1. CuAu-I ordered InGaAs2 (P-4m2), C on As's site next to C on As's site, an ordered alloy: HSE06 (remark: shallow levels aren't counted) maximum stable defect charge q 2 e, lowest stable charge state -2 e